First-principles data

crystal & space group & theory & shear modulus (Hill average) [GPa] & Young's modulus (Hill average) [GPa] & elastic constant C11 [GPa] & elastic constant C12 [GPa] & elastic constant C13 [GPa] & elastic constant C33 [GPa] \\
\hline
InN$_{6}$Sc$_{2}$Y$_{3}$ & P3m1, #156 & PET-OMat-S (machine-learned potential) & 106.4 & 262.1 & 320.1 & 94.08 & 77.74 & 327.1 \\